{"formula": "CsGaPH", "sg": "No. 156", "xc": "DFT-r2SCAN", "cell volume (4 atoms) [Å³]": 92.06, "volume per atom [Å³]": 23.02}
{"formula": "Cr2TcO6", "sg": "P42/mnm", "xc": "r2SCAN+rVV10", "cell volume [Å³]": 179.5, "number of formula units Z": 2}
{"formula": "CSi5", "sg": "No. 156", "xc": "DFT (LDA)", "cell volume (Z = 1) [Å³]": 96.88, "volume per atom [Å³]": 16.15}
{"formula": "ordered PbS0.2Te0.8", "sg": "No. 12", "xc": "MACE-MPA-0 (machine-learned potential)", "cell volume (20 atoms) [Å³]": 674.4}
{"formula": "SrRh2O6", "sg": "No. 162", "xc": "DFT-PBEsol", "remark": "doubtful", "cell volume [Å³]": 120.6, "number of formula units Z": 1, "volume per atom [Å³]": 13.39}
{"formula": "Zr2CdAl", "sg": "No. 123", "xc": "DFT-PBEsol", "cell volume [Å³]": 78.65, "number of atoms in the cell": 4}
{"formula": "Ti3C2O", "sg": "No. 194", "xc": "DFT-r2SCAN", "cell volume (Z = 2) [Å³]": 121.7}
{"formula": "ordered Hg0.4Zn0.6Se0.4S0.4Te0.2", "sg": "No. 6", "xc": "DFT-PBEsol", "cell volume (20 atoms) [Å³]": 494.1, "volume per atom [Å³]": 24.71}
{"formula": "yellow-phase CsSnI3", "sg": "No. 62", "xc": "r2SCAN+rVV10", "cell volume [Å³]": 867.0, "number of atoms in the cell": 20}
{"formula": "Pd3Zn10", "sg": "No. 8", "xc": "DFT-r2SCAN", "cell volume [Å³]": 737.4, "number of atoms in the cell": 52}
{"formula": "Lu4ZrAg5", "sg": "P4/mmm", "xc": "SevenNet-0 (machine-learned potential)", "cell volume (10 atoms) [Å³]": 223.3}
{"formula": "Ni3GaC", "sg": "Pm-3m", "xc": "DFT-PBEsol", "cell volume [Å³]": 52.04, "number of atoms in the cell": 5}